At the DFT (r2SCAN) level, CaPt2Y2 in P4/mbm, tetragonal shows an imaginary part of the dielectric constant due to interband transitions at 0.5 eV of 74, an imaginary part of the dielectric constant due to interband transitions at 0.75 eV of 47, an imaginary part of the dielectric constant due to interband transitions at 1 eV of 32, an imaginary part of the dielectric constant due to interband transitions at 1.25 eV of 25, an imaginary part of the dielectric constant due to interband transitions at 1.5 eV of 21 and an imaginary part of the dielectric constant due to interband transitions at 2 eV of 12.

According to DFT (r2SCAN), Hf2Zr in I4/mmm, tetragonal has an electronic DOS at the Fermi energy of 1.37 per eV per atom.

At the hybrid DFT (HSE06) level, a N substitutional on O in α-Mg2O7V2 in P2_1/c, monoclinic (atomic position 4e: 0.17, 0.13, 0.96) shows a (+3/+2) defect level above the top of the valence band of 0.46 eV, a (+3/+2) defect level below the bottom of the conduction band of 4.32 eV, a (+2/+1) defect level above the top of the valence band of 1.82 eV, a (+2/+1) defect level below the bottom of the conduction band of 2.97 eV, a (+1/0) defect level above the top of the valence band of 1.93 eV and a donor ionization energy (+1/0) of 2.85 eV.

According to r2SCAN+rVV10, SrGaAlTe4 in P4/nbm has a mean atoms-in-molecules (AIM) charge on Sr of 1.52 e, a mean atoms-in-molecules (AIM) charge on Ga of 0.67 e, a mean atoms-in-molecules (AIM) charge on Al of 2.00 e and a mean atoms-in-molecules (AIM) charge on Te of -1.05 e.

According to DFT (LDA), Cu2FeS4Sn in Fmm2, orthorhombic has a maximum local spin moment of 2.809 μB.

According to optB86b-vdW, FeLa2MnO6 in R-3, rhombohedral (remark: doubtful: it includes the strain energy of another functional's geometry) has a ΔE_f of -2.79 eV/atom.

According to DFT (r2SCAN), BiLa6O12 in R-3, rhombohedral has a lattice vibrational free energy at 50 K of 46 meV/atom, a lattice vibrational free energy at 100 K of 44 meV/atom, a lattice vibrational free energy at 200 K of 31 meV/atom, a lattice vibrational free energy at 298 K of 8 meV/atom, a lattice vibrational free energy at 600 K of -101 meV/atom and a lattice vibrational free energy at 1000 K of -304 meV/atom.

At the DFT (r2SCAN) level, K2O8Se2Sr in R-3m, rhombohedral shows an unsigned quadrupole coupling constant (QCC) of Sr of 67.0 MHz, a highest Sr NQR frequency of 11.2 MHz, a zz component of the Se electric-field-gradient tensor in its principal axis system of -0.54 ×10²¹ V/m² and a Se-site field-gradient asymmetry parameter of 0.00.

At the r2SCAN+rVV10 level, PbTe3Tl4 in I4/mcm, tetragonal shows a ΔE_f of -0.39 eV/atom.

According to DFT (r2SCAN), KNaTeO3·3H2O in P31c, trigonal has a ∂E_g/∂p of 28.0 meV/GPa, a theoretical slope of E_g versus the natural logarithm of volume of -0.80 eV, a theoretical V(∂E_g^dir/∂V) of -0.88 eV and a K of 28.6 GPa.

At the WC level, HgMgSe5Zn3 in Imm2, orthorhombic shows a volume per atom of 24.3 A^3/atom.

According to r2SCAN+rVV10, K7O2I2Br in I4/mmm has a hull distance of 5 meV/atom, a cohesive energy of 2.90 eV/atom, a mass density of 2.87 g cm⁻³ and a DFT+SOC formation energy of -1.521 eV/atom.

According to hybrid DFT (HSE06), Fe in an interstitial position in amorphous O0.6667Zr0.3333 (site-to-site average) (remark: this method missed its lab check; a learned potential made the glass) has a vertical CTL (+4 → +3) vs. VBM of 1.93 eV, an E_C − E_t, vertical transition +4 → +3 of 3.27 eV, a vertical CTL (+3 → +2) vs. VBM of 3.18 eV, an E_C − E_t, vertical transition +3 → +2 of 2.03 eV, a vertical CTL (+2 → +3) vs. VBM of 0.71 eV and an E_C − E_t, vertical transition +2 → +3 of 4.50 eV.

According to DFT (r2SCAN), Bi2In5Sn4 in C2/m, monoclinic has a Re(ε) at 633 nm of -38 and an imaginary permittivity ε″ at 633 nm of 19.

According to DFT (r2SCAN), CuTa2O6 in Immm has an electron effective mass m_e* along the a direction of 1.0 m0, a conduction-band effective mass along b of 1.5 m0 and an electron m* (∥ c) of 3.2 m0.

At the hybrid DFT (HSE06) level, B substituting for N in La3ZnN in R-3c (1 in 6) (remark: doubtful: it includes the strain energy of another functional's geometry) shows a substitution energy E_sub of 4.05 eV.